Crystal  Space group  Theory  Effective LO phonon energy ħω_LO [meV]
ordered Mg0.5Zn0.5O  Pmc21, orthorhombic  DFT (r2SCAN)  77
Ag2CdSnS4  I-42m  r²SCAN+rVV10 and r²SCAN  32
ZnSe2O5  C2/c, monoclinic  DFT (r2SCAN)  49
tetragonal BiOCl  -  r²SCAN+rVV10 and r²SCAN  39